Simulation summary

We ran DD-RSH-CAM on GaRbTe2 in I-42d and found that its calculated DD-RSH-CAM band gap is 2.59 eV.